Calculated properties

VW₈Mo₄ in R3̄m, #166; DFT-r2SCAN; energy above hull 10 meV/atom; cohesive energy 7.03 eV/atom; states at Fermi level 0.38 per eV per atom; unenhanced Sommerfeld coefficient 11.8 mJ/(mol K²); density 15.59 g/cm³; formation energy with spin-orbit coupling -0.023 eV/atom
NbRhTe₄ in Pmn2₁, #31; r²SCAN+rVV10; energy above hull 0.0 meV/atom; cohesive energy 4.29 eV/atom; states at Fermi level 0.14 per eV per atom; unenhanced Sommerfeld coefficient 1.98 mJ/(mol K²); density 7.40 g/cm³; formation energy with spin-orbit coupling -0.517 eV/atom